Calculated properties

Formula & Symmetry & Functional & Result \\
\hline
LaY$_3$Zr$_4$O$_{14}$ & R$\bar{3}$m & SevenNet-0+D3(BJ) (machine-learned potential) & cell volume V (hexagonal axes, 66 atoms) 897.5 Å³ \\
RhPdO$_2$ delafossite & - & GGA-PBEsol & cell volume V (hexagonal axes) 141.6 Å³; number of atoms in the cell 12; volume per atom 11.80 Å³ \\
Pd$_3$In & Pm$\bar{3}$m & r²SCAN & cell volume V (4 atoms) 64.28 Å³ \\
C3H11AlOSi & C2/c & r²SCAN+rVV10 & cell volume V (Z = 8) 1370 Å³ \\